Simulation summary

Crystal, Space group, Method, Remark, Result, experiment
Sr2HoOsO6, "C2/m, no. 12", DFT-HSE06, 4f levels left out, calculated least direct gap 2.38 eV, -
Cu2BeGeS4, "I-4, no. 82", DFT-HSE06, -, calculated least direct gap 2.33 eV, -
Ba3B17O4, "Pmn21, no. 31", DFT-r2SCAN, -, calculated least direct gap 0.18 eV, -
Tl5CrSe4, "C2/m, no. 12", DFT-HSE06, -, calculated least direct gap 0.79 eV, -
BaPdThSe3, "Cmcm, no. 63", DFT-HSE06, -, calculated least direct gap 1.43 eV; calculated band gap with spin-orbit coupling 1.36 eV; calculated least direct gap with spin-orbit coupling 1.43 eV, -
Cs2HgCl4, "Pnma, no. 62", "HSE06, corrected for spin-orbit coupling", -, calculated least direct gap 4.41 eV, -
AgCdGaTe3, "I-42d, no. 122", DFT-HSE06, -, calculated least direct gap 1.20 eV; calculated band gap with spin-orbit coupling 0.96 eV, -
CH5BN2S, "Pnma, no. 62", r²SCAN+rVV10, -, calculated least direct gap 4.22 eV, -
C10H10OS, "P-1, no. 2", DFT-HSE06, -, calculated least direct gap 4.81 eV; calculated band gap with spin-orbit coupling 4.76 eV, -
VH2Cl6, "C2, no. 5", DFT-HSE06, -, calculated least direct gap 2.25 eV, -
K2Ni(CO3)(PO4), "P21/m, no. 11", DFT-HSE06, -, calculated least direct gap 1.49 eV, -
Cs2Pb2Br5F, "Amm2, no. 38", DFT-HSE06, -, calculated least direct gap 2.76 eV; calculated band gap with spin-orbit coupling 1.68 eV; calculated least direct gap with spin-orbit coupling 1.70 eV, -
ordered TlI0.2Cl0.8, "C2/m, no. 12", DFT-HSE06, -, calculated least direct gap 2.90 eV; calculated band gap with spin-orbit coupling 2.62 eV; calculated least direct gap with spin-orbit coupling 2.64 eV, -
freieslebenite (AgPbSbS3), -, DFT-HSE06, -, calculated least direct gap 1.43 eV; calculated band gap with spin-orbit coupling 1.06 eV; calculated least direct gap with spin-orbit coupling 1.13 eV, band gap 1.5 eV (freieslebenite)
Yb2PI, "R-3m, no. 166", DFT-HSE06, -, calculated least direct gap 1.10 eV; calculated band gap with spin-orbit coupling 0.46 eV; calculated least direct gap with spin-orbit coupling 0.60 eV, -
GdRuO3 perovskite, -, DFT-HSE06, -, calculated least direct gap 1.79 eV, -
CaPd2F8, C2/m, DFT-HSE06, -, calculated least direct gap 3.26 eV, -
GaCrF6, "R-3, no. 148", DFT-HSE06, -, calculated least direct gap 5.31 eV, -
ordered VBr1.5Cl1.5, "P1, no. 1", DFT-HSE06, -, calculated least direct gap 2.79 eV, -
Tl2TcBr2F4, "C2/m, no. 12", DFT-HSE06, -, calculated least direct gap 3.10 eV, -
Rb2YBiSe4, "P2/m, no. 10", DFT-HSE06, -, calculated least direct gap 2.57 eV; calculated band gap with spin-orbit coupling 1.91 eV; calculated least direct gap with spin-orbit coupling 2.00 eV, -
C12H24CdN10O10, "P-1, no. 2", DFT-HSE06, -, calculated least direct gap 4.52 eV; calculated band gap with spin-orbit coupling 4.52 eV, -
CsHg2VBr8, "P-1, no. 2", DFT-HSE06, -, calculated least direct gap 2.55 eV; calculated band gap with spin-orbit coupling 2.54 eV, -
Ca2(SO3)2·H2O, "Pbcn, no. 60", DFT-HSE06, -, calculated least direct gap 6.90 eV; calculated band gap with spin-orbit coupling 6.76 eV, -
orthorhombic BaZn2As2, -, DFT (LDA), -, calculated least direct gap 0.08 eV, -
RbSc5Te8, "C2/m, no. 12", DFT-HSE06, -, calculated least direct gap 1.17 eV; calculated band gap with spin-orbit coupling 0.70 eV; calculated least direct gap with spin-orbit coupling 0.90 eV, -
B6P, "R-3m, no. 166", GW (G0W0@r²SCAN), -, calculated least direct gap 3.63 eV; quasiparticle weight at valence top 0.80; quasiparticle weight at conduction bottom 0.81, -
K2TiF6, P-3m1, DFT-HSE06, -, calculated least direct gap 7.26 eV; density 2.93 g/cm³; energy above competing phases 11 meV/atom, density 3.012 g/cm³ (relative density)
orthorhombic Nd2NiO4, "Cmce, no. 64", r²SCAN+U, 4f levels left out, calculated least direct gap 3.36 eV, -
GdAgSe2, "I41md, no. 109", DFT-HSE06, -, calculated least direct gap 1.45 eV, -
Zn2(O2)(SeO4)2, "P21/c, no. 14", DFT-HSE06, -, calculated least direct gap 4.97 eV, -
Ba6Mg2Sb2Te5, "R-3m, no. 166", DFT-HSE06, -, calculated least direct gap 2.11 eV; calculated band gap with spin-orbit coupling 1.40 eV, -